Calculations on Sb on top of Ga2AsSb(110) with r²SCAN with HSE06 band edges (remark: this method failed a lab check: a barrier's change between two contacts on one III–V crystal; this method failed a lab check: a barrier's change between two nitrides or other such compounds on Si or Ge) yield a barrier height Φ_Bn of 0.18 eV and a barrier height Φ_Bp of 0.24 eV. With r²SCAN+rVV10 with HSE06 band edges, we obtain for P4/mbm Nb3B2(100) on F-43m AlSb(110) (remark: this method failed a lab check: a barrier's change between two metals on one substrate) a barrier height Φ_Bn of 0.83 eV and a barrier height Φ_Bp of 0.73 eV. Calculations on Fm-3m Au(111) on R-3 BiI3(0001) with r²SCAN+rVV10 with HSE06 band edges (remark: this method failed a lab check: a barrier's change between two metals on one substrate) yield a barrier height Φ_Bn of -0.0939 eV and a barrier height Φ_Bp of 2.10 eV. Calculations on orthorhombic perovskite-type SrHfO3(001) with an Ag(111) overlayer with r²SCAN+rVV10 with HSE06 band edges yield a barrier height Φ_Bn of 2.22 eV.